Computed values

1. InAl$_{2}$BSb$_{4}$ (P3m1): DFT (LDA) unit cell volume (8 atoms) 214.9 Å³, volume per atom 26.87 Å³
2. TlNaTeBr$_{4}$Cl$_{2}$ (C2): DFT-r2SCAN unit-cell volume 630.7 Å³, number of atoms in the cell 18
3. W$_{2}$MnB$_{2}$ (P4/mbm): DFT-r2SCAN unit-cell volume (Z = 2) 106.1 Å³, volume per atom 10.61 Å³
4. FePt3Cu4 (P-1): EAM (force field) unit cell volume 99.14 Å³, number of formula units Z 1